half-Heusler ZrPdSn
functional: r2SCAN shifted to the HSE06 gap
direct contribution to the absorption coefficient at 589 nm: 45 per μm
ideal solar conversion efficiency of a 0.5 micron thick PV cell without phonon-assisted absorption: 10.4 %

cubic Cs₄PbGe₃Cl₁₂ in Im3̄m, No. 229
functional: r2SCAN shifted to the HSE06 gap + SOC
direct contribution to the absorption coefficient at 589 nm: 5.2 per μm
ideal solar conversion efficiency of a 0.5 micron thick PV cell without phonon-assisted absorption: 27.9 %